Computed values

Calculations on AgBiGe2P4 (I-4) with PET-OMat-S (machine-learned potential) yield a cell volume of 382.8 Å³ and a number of formula units Z of 2.

With SevenNet-l3i5 (machine-learned potential), we obtain for MnFe (Pm-3m, #221) a unit-cell volume (2 atoms) of 22.13 Å³.

Calculations on hcp Dy (P63/mmc) with vdW-DF-cx yield a volume of the unit cell (2 atoms) of 60.10 Å³.

Calculations on Na2SrCdCl6 (Fm-3m, #225) with optB88-vdW yield a unit cell volume (Z = 4) of 1258 Å³ and a volume per atom of 31.46 Å³.

Calculations on ordered W0.5Mo0.5Te2 (P-6m2, #187) with PBE+D3(BJ) yield a unit cell volume of 145.2 Å³ and a number of atoms in the cell of 6.

With r²SCAN, we obtain for Li2La4AgAuO4Se4 (I-42m, #121) a cell volume (32 atoms) of 621.5 Å³.

With LDA, we obtain for K4TiSe4 (P-43m, #215) a conventional cell volume of 270.1 Å³, a number of formula units Z of 1 and a volume per atom of 30.01 Å³.

Calculations on BaAlGa2Si (I4mm, #107) with GGA-PBEsol yield a volume of the conventional unit cell of 216.1 Å³ and a number of atoms in the cell of 10.

Calculations on YGa2 (P6/mmm, #191) with r²SCAN yield a unit-cell volume of 62.46 Å³ and a number of atoms in the cell of 3.

Calculations on BaY2Te4 (Pnma, #62) with HSEsol yield a cell volume (Z = 4) of 965.7 Å³.

Calculations on MgCd3Zn2Te4S2 (Cm) with PET-OMat-S (machine-learned potential) yield a conventional cell volume (24 atoms) of 719.9 Å³.

Calculations on Ag2HfZn3 (P4/mmm, #123) with PET-MAD-S 1.6 (machine-learned potential) (remark: doubtful: it relaxed to a cell whose proportions differ from the given one's by over 8%) yield a cell volume (6 atoms) of 97.23 Å³.

Calculations on La2RhAu (R3m) with LAK yield a unit-cell volume (hexagonal axes, Z = 3) of 361.8 Å³.

Calculations on ordered GdTa0.5Nb0.5O4 (P2, #3) with GGA-PBEsol yield a unit cell volume of 149.0 Å³, a number of atoms in the cell of 12 and a volume per atom of 12.41 Å³.

With SevenNet-0 (machine-learned potential), we obtain for NaPbAs (P4/nmm, #129) (remark: doubtful: it relaxed to a cell whose proportions differ from the given one's by over 8%) a unit-cell volume of 172.2 Å³ and a number of formula units Z of 2.

With r²SCAN, we obtain for Ti3NiPt2GaAl2 (Amm2, #38) a volume of the conventional unit cell of 269.5 Å³, a number of atoms in the cell of 18 and a volume per atom of 14.97 Å³.

Calculations on SnCl2F2 (Cmce) with r²SCAN yield a conventional cell volume (Z = 4) of 476.4 Å³ and a volume per atom of 23.82 Å³.

Calculations on NiGaSn (F-43m) with rSCAN yield a conventional cell volume (12 atoms) of 205.9 Å³.

Calculations on Ni3CuAl3 (R3m, #160) with PET-OMat-S (machine-learned potential) yield a unit cell volume (hexagonal axes) of 268.1 Å³ and a number of formula units Z of 3.

With GGA-PBEsol, we obtain for MnNi5Fe2 (I4/mmm) a cell volume V (Z = 2) of 173.2 Å³ and a volume per atom of 10.83 Å³.

Calculations on vacancy-ordered double perovskite Cs2TiBr6 with r2SCAN+rVV10 yield a volume of the unit cell of 1197 Å³, a number of formula units Z of 4 and a volume per atom of 33.25 Å³.

With r²SCAN, we obtain for Na2Li2TaNb3Te8 (Cm, #8) a unit cell volume of 771.2 Å³ and a number of formula units Z of 2.

Calculations on Co2Pt3PdSi3 (Amm2, #38) with MACE-MPA-0 (machine-learned potential) (remark: doubtful: it relaxed to a cell whose proportions differ from the given one's by over 8%) yield a unit cell volume (18 atoms) of 250.0 Å³.

With r²SCAN, we obtain for PdAuSn (R3m, #160) a cell volume (hexagonal axes) of 185.4 Å³ and a number of formula units Z of 3.